Calculated properties

[DFT-PBEsol] B3 aluminum arsenide, Vac_As⁰ defect, 54-atom simulation cell, As-rich chemical potentials (remark: doubtful): formation energy = 3.8 eV
[DFT (r2SCAN)] L12 FeNi3, Vac_Ni⁰ defect, Ni-rich regime: formation energy = 1.8 eV
[hybrid DFT (HSE06)] In9Sn2Bi (P4/mmm), neutral C interstitial, 24-atom cell, from the pure elements (remark: doubtful: it includes the strain energy of another functional's geometry): formation energy = 3.3 eV
[DFT (r2SCAN)] manganese silicon nitride (Pna21, No. 33), Vac_Mn⁰ defect, Mn-rich regime: formation energy = 3.5 eV